| Crystal | Space group | Case | Functional | Remark | Result |
|---|---|---|---|---|---|
| RuMo2Se4 | P-1 | - | r2SCAN+rVV10 | - | lattice thermal conductivity in its best direction at 300 K by the Boltzmann equation in r2SCAN 11.13 W/(m K); share of the lattice thermal conductivity in r2SCAN with dispersion forces at 300 K that is left in grains of 50 nm 30 % |
| Bi₆IrO₁₂ | R3̄ | temperature: 300 | r²SCAN | without scattering by spins | lattice thermal conductivity in its best direction at 300 K by the Boltzmann equation in r2SCAN 2.38 W/(m K); mean lattice thermal conductivity with one isotope of each element at 300 K by the Boltzmann equation in r2SCAN 1.93 W/(m K); lattice thermal conductivity along a at 300 K by the Boltzmann equation in r2SCAN 1.71 W/(m K); lattice thermal conductivity along b at 300 K by the Boltzmann equation in r2SCAN 1.71 W/(m K); lattice thermal conductivity along c at 300 K by the Boltzmann equation in r2SCAN 2.38 W/(m K) |
| Mg₃MoN₄ | Pmn2₁ | - | r²SCAN | - | lattice thermal conductivity in its best direction at 300 K by the Boltzmann equation in r2SCAN 43.17 W/(m K) |
| Cd3Te2Se | Cc | temperature: 300 | r2SCAN+rVV10 | - | lattice thermal conductivity in its best direction at 300 K by the Boltzmann equation in r2SCAN 3.64 W/(m K); mean lattice thermal conductivity with one isotope of each element at 300 K by the Boltzmann equation in r2SCAN 3.42 W/(m K); share of the heat-carrying phonons' scattering that is by four-phonon collisions at 300 K by the Boltzmann equation in r2SCAN 29.3 %; free path beyond which half of the heat is carried at 300 K by the Boltzmann equation in r2SCAN 171.7 nm; lattice thermal conductivity along a at 300 K by the Boltzmann equation in r2SCAN 3.60 W/(m K); lattice thermal conductivity along b at 300 K by the Boltzmann equation in r2SCAN 3.05 W/(m K) |